Calculated properties

## Mg<sub>3</sub>V<sub>2</sub>O<sub>8</sub> (Cmce), under biaxial strain of +0.5% in the (100) plane
r2SCAN results
wavenumber of the lowest-lying optical phonon at the Brillouin zone centre (negative if imaginary): 144.5 cm-1
relative permittivity ε<sub>r</sub> (electronic contribution, averaged over directions): 3.552
n<sub>avg</sub> (long-wavelength limit, mean over directions): 1.885

## Ra<sub>3</sub>Ga<sub>2</sub>O<sub>5</sub>F<sub>2</sub> (I4/mmm)
r2SCAN results
shear elastic modulus: 43 GPa
elastic modulus (E): 111 GPa

## LiMn<sub>3</sub>(HSeO<sub>3</sub>)<sub>6</sub>(SeO<sub>3</sub>)<sub>2</sub> (R-3)
r²SCAN+U results
Mn 3d PDOS per atom integrated over occupied states: 4.9
centre of gravity of the occupied Mn 3d states with respect to the top of the valence band: -3.32 eV
H 1s PDOS per atom integrated over occupied states: 0.4
centre of gravity of the occupied H 1s states with respect to the top of the valence band: -6.87 eV
Se 4p PDOS per atom integrated over occupied states: 2.1
centre of gravity of the occupied Se 4p states with respect to the top of the valence band: -5.19 eV

## stannite Cu<sub>2</sub>CdSiTe<sub>4</sub>, Al atom occupying a Si lattice site
r²SCAN+rVV10 with HSE06 band edges results
charge-state transition level (0/−1) referenced to the VBM: 0.04 eV
charge-state transition level (0/−1) under the CBM: 1.25 eV

## ordered Hf<sub>0.5</sub>Zr<sub>0.5</sub>B<sub>2</sub> (Immm)
r²SCAN+D3(BJ)-ATM+SOC results
formation energy per atom: -1.09 eV per atom

## Cu2SiS3 (Cmc21), -3% biaxial strain in the (001) plane, other dimensions held
HSE06 results
average distance from each atom to its closest neighbor: 2.143 angstrom
shortest bond length from Si to its first coordination sphere: 2.067 angstrom
largest Si–ligand distance in the first coordination shell: 2.221 angstrom

## Na<sub>5</sub>CuF<sub>8</sub> (Cmmm)
r2SCAN results
Cu 3d PDOS per atom integrated over occupied states: 8.7
centre of gravity of the occupied Cu 3d states with respect to the top of the valence band: -3.16 eV
F 2p PDOS per atom integrated over occupied states: 5.7
centre of gravity of the occupied F 2p states with respect to the top of the valence band: -1.50 eV

## SrCu<sub>2</sub> (I4<sub>1</sub>/amd)
r2SCAN results
remark: metallic, and in good metals electrons carry most of the heat
Wiedemann–Franz electronic thermal conductivity at room temperature: 56 W/mK
ratio of bulk to shear moduli (K/G): 2.21
longitudinal speed of sound: 3.94 km/s
speed of sound (transverse waves): 2.09 km/s
Debye-averaged speed of sound: 2.34 km/s
Debye characteristic temperature: 249 K
minimal lattice thermal conductivity (k<sub>min</sub>): 0.58 W/mK